First-principles data

Q: What does r²SCAN+rVV10 give for SrCoP (#129)?
A: The interband ε2 (3 eV) is 4.7 and the interband ε2 (5 eV) is 5.4.

Q: What does r2SCAN give for TiWP2 (#164)?
A: The interband ε2 (0.5 eV) is 51, the interband ε2 (0.75 eV) is 33, the interband ε2 (1 eV) is 34, the interband ε2 (1.25 eV) is 32, the interband ε2 (1.5 eV) is 33 and the interband ε2 (2 eV) is 22.